Simulation summary

r2SCAN run on Ti2Mn2Fe2GaAl (#115) finished: shear modulus μ = 64.0 GPa, elastic modulus (E) = 160 GPa, Poisson ratio = 0.25, ρ = 6.27 g/cm3, bulk modulus of elasticity = 109 GPa, universal anisotropy index (5G_V/G_R + K_V/K_R − 6) = 1.4
r2SCAN run on Mg2MnAu9 (#123) finished: orbital-resolved DOS at E_F for Mn 3d (eV⁻¹ per Mn atom) = 0.30, orbital-resolved DOS at E_F for Au 5d (eV⁻¹ per Au atom) = 0.092
r2SCAN run on Sc4ZrRu5 (#123) finished: wavelength of the reflectance dip = 700 nm, reflectance at the dip = 41 %
r2SCAN run on MoZn (#139) finished: C11 = 310 GPa, C12 = 83.1 GPa, C13 = 149 GPa, C33 = 215 GPa, C44 = 110 GPa, C66 = 11.4 GPa